Computed values

Compound; Symmetry; System; Functional; Remark; Longest W bond length in the first coordination shell [Å]; (001) out-of-plane strain [%]
monoclinic NiWO₄; No. 13; -2% biaxial strain in the (001) plane; DFT-HSE06; not the ground state; 2.091; 1.542